DFT results

| compound | space group | functional | orbital-resolved DOS at E$_F$ for Ir 5d (eV⁻¹ per Ir atom) | orbital-resolved DOS at E$_F$ for Cu 3d (eV⁻¹ per Cu atom) | orbital-resolved DOS at E$_F$ for In 5s (eV⁻¹ per In atom) | orbital-resolved DOS at E$_F$ for In 5p (eV⁻¹ per In atom) |
|---|---|---|---|---|---|---|
| Mg$_3$IrCu$_2$In$_3$ | P-62m | r²SCAN | 0.44 | 0.082 | 0.11 | 0.40 |